{"formula": "amorphous Y2O3", "case": "Au on Y's site, mean over sites", "xc": "HSE", "remark": "this method missed its lab check; a learned potential made the glass", "vertical level above valence band (charge -2 to -1) [eV]": 0.69, "vertical level below conduction band (charge -2 to -1) [eV]": 4.51}
{"formula": "Ca1 Ge1 Mn2 N4", "sg": "P2₁/c, no. 14", "xc": "r²SCAN", "net moment [μB per atom]": 0.00}
{"formula": "iodide sodalite (Na₄Al₃Si₃O₁₂I)", "xc": "r²SCAN", "largest Pockels coefficient [pm/V]": 0.25, "largest n3r [pm/V]": 0.89, "largest n3r over the permittivity along the field [pm/V]": 0.17, "refractive index": 1.533}
{"formula": "Mo2 O7 Zn1", "sg": "P2₁, no. 4", "xc": "r²SCAN", "shear modulus [GPa]": 9.3, "Young's modulus [GPa]": 19.4, "Poisson ratio": 0.04, "density [g/cm³]": 4.09, "hydrostatic bulk modulus [GPa]": 5.5, "universal anisotropy index": 2.2}
{"formula": "Ag3 Ge1 O4", "sg": "P-1, no. 2", "xc": "r²SCAN", "net moment [μB per atom]": 0.00}
{"formula": "monolayer BiOCl on PdTe2", "xc": "r²SCAN+rVV10", "unrelaxed work of separation [J/m²]": 0.219, "spacing [Å]": 3.38, "work function of the contact [eV]": 4.79, "change of vacuum level on adding the sheet [eV]": -0.0353}
{"formula": "X2 phase Y₂SiO₅", "case": "Pm atom occupying an Y lattice site (PmY), Wyckoff position 8f (0.04, 0.24, 0.47), at the chemical potential limit most favorable to the defect", "xc": "r²SCAN with HSE06 band edges", "remark": "further charges may be stable", "formation energy with Fermi level in mid gap [eV]": -0.04}
{"formula": "CsAuZnSe2", "sg": "Cmme", "xc": "r²SCAN+D4", "volume [Å³ per atom]": 28.7}
{"formula": "CdZnTeSe", "sg": "R3m", "xc": "r²SCAN and r²SCAN+rVV10", "static permittivity": 10.1}
{"formula": "Sb1 Se3 Sn1", "sg": "P2₁/m, no. 11", "xc": "r²SCAN+rVV10", "remark": "metallic, and in good metals electrons carry most of the heat", "bulk over shear modulus": 3.15, "longitudinal sound speed [km/s]": 2.99, "transverse sound speed [km/s]": 1.41, "mean sound speed [km/s]": 1.59, "Debye temperature [K]": 158, "minimum lattice thermal conductivity [W/(m K)]": 0.36}
{"formula": "Sn1 Sr4 Te5", "sg": "I4/mmm, no. 139", "xc": "r²SCAN+rVV10", "electrons per atom (filled shells, Sn 5s)": 1.9, "band centre from the valence band top (filled shells, Sn 5s) [eV]": -5.96, "electrons per atom (filled shells, Sn 5p)": 1.8, "electrons per atom (filled shells, Te 5s)": 1.8, "band centre from the valence band top (filled shells, Te 5s) [eV]": -10.48, "electrons per atom (filled shells, Te 5p)": 5.2}
{"formula": "IrAsTe", "sg": "P213", "case": "at 600 K", "xc": "r²SCAN", "frequency below which heat is carried in 100 nm grains (50%) [cm-1]": 80, "frequency below which heat is carried in 100 nm grains (90%) [cm-1]": 136}
{"formula": "Ga6 Ti1 V1(113) surface", "sg": "P4/mmm, no. 123", "xc": "r²SCAN+rVV10", "surface energy [J/m²]": 1.58}
{"formula": "L21 Co₂NbAl", "xc": "r²SCAN", "energy of the cheapest swap of two unlike atoms [eV]": 1.97}
{"formula": "Li1 N1 Sr1", "sg": "Pnma, no. 62", "xc": "r²SCAN", "density [g/cm³]": 3.63, "energy above competing phases [meV/atom]": -13, "cohesive energy [eV/atom]": 3.32}
{"formula": "AgHg5O6", "sg": "P-1", "xc": "r²SCAN+rVV10", "electron mass within layers [m_e]": 1.3, "electron density of states mass [m_e]": 2.2, "effective density of conduction states at 300 K [per cm³]": 8.3e+19, "distance to the next conduction band of its spin [eV]": 0.53, "hole mass [m_e]": 2.8, "hole mass within layers [m_e]": 2.2}
{"formula": "As2 Be1 Cs2 Rb2", "sg": "R-3m, no. 166", "xc": "r²SCAN+rVV10", "volume [Å³ per atom]": 40.0}
{"formula": "Hg1 Pb3 Se3 Te1", "sg": "R3m, no. 160", "case": "at p = 8 GPa", "xc": "PET-OMAD-S (machine-learned potential)", "remark": "without LO-TO splitting", "top optical phonon [cm⁻¹]": 162}
{"formula": "Cu1 Pt5 Zn4", "sg": "P4/mmm, no. 123", "xc": "r²SCAN", "density [g/cm³]": 15.36, "mean distance to the nearest neighbour [Å]": 2.649, "lattice constant a [Å]": 2.855, "lattice constant c [Å]": 17.25, "mean distance from the Cu site to its 12 nearest neighbours [Å]": 2.708}
{"formula": "C₈H₁₀MnN₁₂", "sg": "P-1, no. 2", "xc": "r²SCAN+rVV10", "bulk over shear modulus": 2.11, "longitudinal sound speed [km/s]": 3.93, "transverse sound speed [km/s]": 2.12, "mean sound speed [km/s]": 2.37, "Debye temperature [K]": 327, "minimum lattice thermal conductivity [W/(m K)]": 0.98}
{"formula": "Ca3 O6 S1", "sg": "R-3, no. 148", "case": "in the unit cell of Ca₃SeO₆", "xc": "MACE-MPA-0 (machine-learned potential)", "shear modulus (Hill average) [GPa]": 52.18, "Young's modulus (Hill average) [GPa]": 126.8, "elastic constant C11 [GPa]": 152.9, "elastic constant C12 [GPa]": 31.94, "elastic constant C13 [GPa]": 27.17, "elastic constant C33 [GPa]": 191.0}
{"formula": "1T-TiSe2", "sg": "P-3m1", "xc": "r²SCAN+SOC", "remark": "The undoped crystal's own electrons and holes change the coefficient by 10 μV/K or more up to 10²⁰ per cm³ at 300 K, up to 10²¹ at 600 K and up to 10²¹ at 900 K, and the second set's often at heavier doping and lower temperature too. Those values, of which some even have their sign reversed, hang on the overlap, and on giving electrons and holes the same relaxation time. r2SCAN can close a real gap. HSE06 gives these bands no gap", "undoped conductivity over relaxation time (a, 300 K) [×10¹⁸ per Ω m s]": 71, "undoped conductivity over relaxation time (a, 600 K) [×10¹⁸ per Ω m s]": 78, "undoped conductivity over relaxation time (a, 900 K) [×10¹⁸ per Ω m s]": 88, "undoped conductivity over relaxation time (c, 300 K) [×10¹⁸ per Ω m s]": 12, "undoped conductivity over relaxation time (c, 600 K) [×10¹⁸ per Ω m s]": 15, "undoped conductivity over relaxation time (c, 900 K) [×10¹⁸ per Ω m s]": 19}
{"formula": "Na2 O8 Pd1 Se2", "sg": "P-1, no. 2", "xc": "r²SCAN", "electron Frohlich coupling": 7.75, "mean longitudinal polar phonon [meV]": 48}
{"formula": "Be1 Cd3 O4", "sg": "Pmn2₁, no. 31", "xc": "r²SCAN", "highest phonon frequency [cm-1]": 763, "highest longitudinal phonon frequency at gamma [cm-1]": 763, "mean phonon frequency [cm-1]": 335, "Debye temperature of the mean phonon frequency [K]": 642, "widest phonon gap [cm-1]": 117, "zero point energy [meV/atom]": 62.2}
{"formula": "CsBe4As3", "sg": "P4/mmm", "xc": "M06-SX", "computed smallest direct gap [eV]": 1.360}
{"formula": "Ba1 Cr1 F6 Na1", "sg": "P312, no. 149", "xc": "r²SCAN+U", "site moments (Cr) [μB]": 2.42}
{"formula": "Al2 Pt9 Zn1", "sg": "P4/mmm, no. 123", "xc": "r²SCAN", "mean Bader basin volume (Pt) [Å³]": 17.4, "mean Bader basin volume (Zn) [Å³]": 9.8, "mean Bader basin volume (Al) [Å³]": 5.0}
{"formula": "Ca3 Sr2 Zn2", "sg": "P-1, no. 2", "case": "neutral Sr-on-Ca antisite (SrCa) (3-fold site), 35-atom simulation cell, with respect to the elemental phases", "xc": "rev-vdW-DF2", "remark": "doubtful: it includes the strain energy of another functional's geometry", "defect formation energy [eV]": 0.09}
{"formula": "Cr2 Ge1 S6 V1", "sg": "R3, no. 146", "xc": "r²SCAN", "electron mass (in the ab plane) [m_e]": 1.1, "electron mass (along c) [m_e]": 0.69}
{"formula": "Al1 C1 O1 Y1", "sg": "R-3m, no. 166", "xc": "GGA-PBEsol", "lattice constant a [Å]": 3.444, "lattice constant c [Å]": 30.79, "density [g/cm³]": 4.533, "mean distance to the nearest neighbour [Å]": 2.036}
{"formula": "CsK₄BaMg₈Ga₈(NO)F₄₈·2H₂O", "sg": "P1, no. 1", "xc": "r²SCAN", "energy above competing phases [meV/atom]": 25}
{"formula": "Cd1 Te2 Zn1", "sg": "R3m, no. 160", "case": "N atom occupying a Te lattice site (NTe), lattice site 3a (0 0 0.62), growth environment most favourable for its incorporation", "xc": "r²SCAN+rVV10 with HSE06 band edges", "formation energy with Fermi level in mid gap [eV]": 2.02}